Calculated properties

orthorhombic Sr4Pt3Si (Pmm2, orthorhombic) | r2SCAN meta-GGA | bulk modulus B 49 GPa
Cr23C6-type Fe23B6 | r2SCAN meta-GGA | bulk modulus B 191 GPa
monoclinic Pb6S5 (C2/m, monoclinic) | r²SCAN+rVV10 | bulk modulus B 48 GPa
hexagonal NbVGeC (P63mc, hexagonal) | r2SCAN meta-GGA | bulk modulus B 198 GPa
trigonal LiSr2HgSnBi (P3m1, trigonal) | r2SCAN meta-GGA | bulk modulus B 35 GPa
monoclinic SrThBr6 (C2/m, monoclinic) | PET-MAD-S 1.6+D3(BJ) (machine-learned potential) | bulk modulus B 15 GPa
Ta2Si (I4/mcm) | r2SCAN meta-GGA | bulk modulus B 229 GPa
CaCuZn2 (R3m) | DFT (PBEsol) | bulk modulus B 55 GPa